Computed values

monoclinic Sr2LaAl2Sb4 [C2/m]
functional: r²SCAN+rVV10
unit cell volume: 557.3 Å³
number of formula units Z: 2

tetragonal LiBGeS4 [I-4]
functional: PET-MAD-S 1.6 (machine-learned potential)
unit cell volume: 268.2 Å³
number of formula units Z: 2

trigonal TaMoCN [P3m1]
functional: DFT (PBE)
unit cell volume (4 atoms): 42.88 Å³

Rb3PtO2 [P42/mnm]
functional: DFT (PBE)
unit cell volume: 317.6 Å³
number of formula units Z: 2

monoclinic Ac2UAs2N2 [C2/m]
functional: r2SCAN meta-GGA
unit cell volume (Z = 2): 325.8 Å³

monoclinic Pt3PdCoNiSi6 [Pm]
functional: MACE-MPA-0 (machine-learned potential)
unit cell volume (12 atoms): 161.7 Å³
volume per atom: 13.47 Å³

orthorhombic tungsten disilicide [C222]
functional: r2SCAN meta-GGA
unit cell volume (Z = 20): 804.0 Å³
volume per atom: 13.40 Å³

rhombohedral BaRh2Sn [R-3m]
functional: DFT (PBEsol)
unit cell volume (hexagonal axes, 12 atoms): 294.0 Å³

NiBi2HfO6 [R3]
functional: DFT (PBEsol)
unit cell volume (hexagonal axes): 391.4 Å³
number of atoms in the cell: 30

monoclinic hafnium tritelluride [P2_1/m]
functional: r²SCAN+D3(BJ)-ATM
unit cell volume (Z = 2): 233.7 Å³
volume per atom: 29.21 Å³

triclinic Bi14CrO24 [P1]
functional: r2SCAN meta-GGA
unit cell volume (Z = 1): 654.4 Å³

InGaAlAs3 [P3m1]
functional: PET-OMat-S (machine-learned potential)
unit cell volume: 153.6 Å³
number of formula units Z: 1

ScMoN2 [P63mc]
functional: r2SCAN meta-GGA
unit cell volume (Z = 8): 343.4 Å³
volume per atom: 10.73 Å³

monoclinic C4H6CuO6 [P2_1/c]
functional: r²SCAN+rVV10
unit cell volume: 302.6 Å³
number of formula units Z: 2

CaCuTiO4 [I4mm]
functional: SevenNet-0 (machine-learned potential)
unit cell volume: 156.0 Å³
number of formula units Z: 2

rhombohedral Ba4MgTe5 [R-3m]
functional: PET-OMat-S (machine-learned potential)
unit cell volume (hexagonal axes, 30 atoms): 1217 Å³

monoclinic Li2InBiTe4 [P2/m]
functional: HSE06 hybrid DFT
unit cell volume (8 atoms): 225.3 Å³
volume per atom: 28.17 Å³

orthorhombic iron diantimonide [Pnnm]
functional: DFT (PBEsol)
unit cell volume: 115.8 Å³
number of formula units Z: 2
volume per atom: 19.29 Å³

AgCuIn [Cm]
functional: r2SCAN meta-GGA
unit cell volume: 402.9 Å³
number of atoms in the cell: 24
volume per atom: 16.79 Å³

cubic IrCoGe2 [Fm-3m]
functional: r2SCAN meta-GGA
unit cell volume: 219.0 Å³
number of formula units Z: 4

MgAcGeBr [R-3m]
functional: HSE06+D3(BJ)
unit cell volume (hexagonal axes): 705.7 Å³
number of atoms in the cell: 24

rhombohedral ZnAl2SnO6 [R3]
functional: rigid-ion Morse (force field)
unit cell volume (hexagonal axes): 290.2 Å³
number of formula units Z: 3

tetragonal TiNbWAl [P4mm]
functional: HSE06 hybrid DFT
unit cell volume: 65.44 Å³
number of atoms in the cell: 4

tetragonal SrBe(OH)4 [I4_1/acd]
functional: r2SCAN meta-GGA
unit cell volume (Z = 16): 1542 Å³
volume per atom: 9.640 Å³

orthorhombic In4GaAsP4 [Imm2]
functional: r2SCAN meta-GGA
unit cell volume: 502.2 Å³
number of formula units Z: 2
volume per atom: 25.11 Å³

orthorhombic Rh2PtCuAl4 [C222]
functional: HSE06 hybrid DFT
unit cell volume: 218.0 Å³
number of formula units Z: 2

trigonal YInAlN3 [P3m1]
functional: DFT (PBE)
unit cell volume (6 atoms): 72.56 Å³
volume per atom: 12.09 Å³

monoclinic Na3TaSe3S [Cm]
functional: SevenNet-0 (machine-learned potential)
unit cell volume: 506.6 Å³
number of formula units Z: 2
volume per atom: 31.66 Å³

tetragonal cesium tetrafluoroargentate(III) [P4/mmm]
functional: DFT-LDA
unit cell volume (6 atoms): 103.6 Å³

monoclinic Sb4Ga2Se6Te3 [Cm]
functional: PBE+D3(BJ)
unit cell volume: 784.3 Å³
number of atoms in the cell: 30

tetragonal TaNiPt2 [I4/mmm]
functional: r²SCAN+rVV10
unit cell volume (8 atoms): 114.7 Å³

trigonal MoSiGe [P3_212]
functional: rSCAN
unit cell volume: 127.5 Å³
number of atoms in the cell: 9
volume per atom: 14.17 Å³